Simulation summary

We ran r2SCAN+U on Ba2Ni(OH)6 in P21/c, monoclinic and found that its log-log slope of magnetic moment versus volume is 0.02 and its incompressibility K is 42.6 GPa.
We ran r2SCAN+rVV10 on Rb2ThBr4Cl2 in C2/m, monoclinic and found that its E_above_hull is 34 meV/atom, its atomization energy per atom is 4.01 eV per atom, its calculated density is 4.18 g/cm3 and its spin-orbit-corrected formation energy per atom is -2.171 eV per atom.